DFT results

Task: estimate the DFT-PBE result for CoNi3Si8 in Pm-3m.
Answer: conventional cell volume (12 atoms) 158.3 Å³

Q: What does revPBE give for Zr2PtZn in P4mm?
A: The conventional cell volume is 76.23 Å³ and the number of formula units Z is 1.

Q: What does DFT-PBEsol give for Ti4InSiN2 in P-6m2?
A: The conventional cell volume is 104.2 Å³ and the number of formula units Z is 1.

Q: What does HISS give for Sr2Pd2Ag in C2/c?
A: The conventional cell volume (20 atoms) is 501.1 Å³.

Task: estimate the r2SCAN+D4 result for AsCl3 in Pnma.
Answer: conventional cell volume 454.4 Å³, number of atoms in the cell 16 and volume per atom 28.40 Å³

Task: estimate the PBEsol+D3 result for ordered Mg0.5Cd0.25Hg0.25Te in I-4.
Answer: conventional cell volume 531.8 Å³ and number of atoms in the cell 16

Task: estimate the DFT-PBE result for tetragonal SrTiO3 in I4/mcm.
Answer: conventional cell volume 243.6 Å³ and number of formula units Z 4

Task: estimate the MACE-MPA-0 (machine-learned potential) result for TaRu2Al3 in P4mm.
Answer: conventional cell volume (6 atoms) 87.84 Å³

Task: estimate the CHGNet 0.3.0 (machine-learned potential) result for TiRuSi in Pnma.
Answer: conventional cell volume 174.9 Å³ and number of formula units Z 4

Task: estimate the DFT-r2SCAN result for GaAl4As5 in I-4.
Answer: conventional cell volume (20 atoms) 457.3 Å³

Task: estimate the r2SCAN+rVV10 result for La7GaBi2N2 in I4/mmm.
Answer: conventional cell volume (24 atoms) 673.9 Å³

Task: estimate the DFT-r2SCAN result for Na2S in Pmm2.
Answer: conventional cell volume 430.6 Å³ and number of atoms in the cell 18

Task: estimate the r2SCAN+rVV10 result for MgNb2N4 in Ima2.
Answer: conventional cell volume 344.1 Å³, number of formula units Z 4 and volume per atom 12.29 Å³

Task: estimate the DFT-r2SCAN result for Fe3CuN in Pm-3m.
Answer: conventional cell volume 54.33 Å³, number of formula units Z 1 and volume per atom 10.87 Å³

Task: estimate the DFT-r2SCAN result for Mg4SnO5 in I4.
Answer: conventional cell volume (Z = 2) 229.6 Å³ and volume per atom 11.48 Å³

Q: What does DFT-r2SCAN give for CdSiF6 in R-3?
A: The conventional cell volume (hexagonal axes) is 294.2 Å³ and the number of formula units Z is 3.

Task: estimate the DFT-r2SCAN result for Ni6Cu2C in Fm-3m.
Answer: conventional cell volume 368.7 Å³ and number of formula units Z 4

Task: estimate the DFT-PBEsol result for Fe3Ag3Se4 in Cm.
Answer: conventional cell volume 383.5 Å³ and number of formula units Z 2

Q: What does PBEsol+D3(BJ) give for MgF2 in P6_3/mmc?
A: The conventional cell volume is 76.70 Å³ and the number of formula units Z is 2.

Q: What does DFT-PBEsol give for Ca6MgTl in R-3m?
A: The conventional cell volume (hexagonal axes, 24 atoms) is 794.2 Å³ and the volume per atom is 33.09 Å³.

Q: What does DFT-r2SCAN give for Zr3Zn in I4/mmm?
A: The conventional cell volume (8 atoms) is 164.5 Å³.

Q: What does r2SCAN+rVV10 give for H6B8O15 in Aem2?
A: The conventional cell volume (Z = 4) is 795.8 Å³.

Task: estimate the DFT-r2SCAN result for MgHgSe2 in P-4m2.
Answer: conventional cell volume 223.0 Å³ and number of formula units Z 2

Q: What does DFT-PBEsol give for Ga6AlN3As4 in R3m?
A: The conventional cell volume (hexagonal axes) is 735.2 Å³ and the number of formula units Z is 3.